Simulation summary

With r2SCAN+rVV10, we obtain for ZnCaSrSbAs (space group Cmc2$_1$, #36) (T/K = 300) a 3rd-order/2nd-order force ratio in percent for thermal displacements with classical statistics of 19, a percentage share of four-phonon interactions in the scattering of heat-conducting phonons of 7 and a coherence contribution to lattice thermal conductivity in percent of 7.
Calculations on Hf2NiRuSb2 (space group I-42d) (at 300 K) with r²SCAN yield a 3rd-order/2nd-order force ratio in percent for thermal displacements with classical statistics of 12, a percentage share of four-phonon interactions in the scattering of heat-conducting phonons of 3 and a coherence contribution to lattice thermal conductivity in percent of 2.